Simulation summary

compound, symmetry, method, remark, result
CuIn3Ni, Imma, DFT-r2SCAN, -, volume of the unit cell (Z = 8) 734.8 Å³
CoCu7, Fm-3m, rVV10, not the ground state, volume of the unit cell 386.1 Å³; number of formula units Z 4